Simulation summary

## YNi2(111)/Ga4GeO8(20-1) junction
r2SCAN+rVV10 results
remark: this method failed a lab check: work of separation
interfacial work of separation: 2.35 J m⁻²

## FrSc(SeO4)2 in P-3, O vacancy, site 2d at 1/3 2/3 0.13
hybrid DFT (HSE06) results
remark: further charges may be stable
ε(+1/+2) − E_v: 0.87 eV
E_c − ε(+1/+2): 5.35 eV
ε(0/+1) − E_v: 1.39 eV
donor ionization energy (0/+1): 4.82 eV

## rhombohedral Zr4Ru2Rh in #166
DFT (r2SCAN) results
absorptive part of the interband relative permittivity at 3 eV: 17
absorptive part of the interband relative permittivity at 5 eV: 15

## monoclinic gallium sesquioxide, Ca(Ga)–Zn(Ga) pair
PBE0 results
acceptor ionization energy (-1/0): 1.36 eV
ε(-2/-1) − E_v: 1.93 eV